Calculated properties

At the HSE06, on the structure from r2SCAN level, Cs2ZrSe3 (No. 63) shows an optical dielectric constant ε∞ calculated with HSE06 of 4.33.